* Tb6IrSe5 [C2/m, #12], (10-1) surface plane: DFT-r2SCAN surface energy 0.75 J/m²
* La3YO5Te [P3m1]: DFT-HSE06 theoretical least direct gap 1.92 eV, theoretical band gap with spin-orbit coupling 1.57 eV